Simulation summary

| Compound | Method | Remark | Allen-Feldman thermal conductivity at 300 K [W m⁻¹ K⁻¹] | Thermal diffusivity (300 K) [mm²/s] |
|---|---|---|---|---|
| Sn0.47Ga0.45Zn0.08Ox glass | r2SCAN+rVV10 | a learned potential made the glass; this method failed its lab check; its conductivities tend to be low | 0.851 | 0.333 |
| Ta0.31Hf0.28Ti0.21Ge0.2Ox glass | r2SCAN+rVV10 | a learned potential made the glass; this method failed its lab check; its conductivities tend to be low | 0.700 | 0.305 |
| Se0.56Sb0.39Ag0.05 glass | r2SCAN+rVV10 | a learned potential made the glass; this method failed its lab check; its conductivities tend to be low | 0.176 | 0.131 |
| an amorphous solid of 12.0% As, 33.0% Ge, 55.0% Se by atoms | r2SCAN+rVV10 | a learned potential made the glass; this method failed its lab check; its conductivities tend to be low | 0.166 | 0.121 |
| GeTiOx glass (Ge:Ti = 89:11) | r2SCAN+rVV10 | a learned potential made the glass; this method failed its lab check; its conductivities tend to be low | 0.584 | 0.314 |
| Al0.55Si0.26P0.19Ox glass | r2SCAN+rVV10 | a learned potential made the glass; this method failed its lab check; its conductivities tend to be low | 0.990 | 0.487 |
| amorphous Si40Ge28W24Ti8 oxide | r2SCAN+rVV10 | a learned potential made the glass; this method failed its lab check; its conductivities tend to be low | 0.527 | 0.312 |
| amorphous C61B25H14 at 2.478 g/cm³ | r2SCAN+rVV10 | a learned potential made the glass; this method failed its lab check; its conductivities tend to be low | 1.68 | 0.762 |
| C0.65B0.29N0.06 glass (mass density 2.743 g cm⁻³) | r2SCAN+rVV10 | a learned potential made the glass; this method failed its lab check; its conductivities tend to be low | 1.99 | 0.888 |
| amorphous Ta73La27 oxide | r2SCAN+rVV10 | a learned potential made the glass; this method failed its lab check; its conductivities tend to be low | 0.635 | 0.295 |
| Sn0.55Ga0.25Si0.2Ox glass | r2SCAN+rVV10 | a learned potential made the glass; this method failed its lab check; its conductivities tend to be low | 0.760 | 0.319 |
| BNH glass (atomic ratio B:N:H = 51:21:28, mass density 2.017 g cm⁻³) | r2SCAN+rVV10 | a learned potential made the glass; this method failed its lab check; its conductivities tend to be low | 1.11 | 0.516 |
| TiTeOx glass (Ti:Te = 84:16) | r2SCAN+rVV10 | a learned potential made the glass; this method failed its lab check; its conductivities tend to be low | 1.02 | 0.410 |
| S0.85Ge0.1Si0.05 glass | r2SCAN+rVV10 | a learned potential made the glass; this method failed its lab check; its conductivities tend to be low | 0.163 | 0.125 |
| amorphous Si84Ca9B7 oxide | r2SCAN+rVV10 | a learned potential made the glass; this method failed its lab check; its conductivities tend to be low | 0.899 | 0.523 |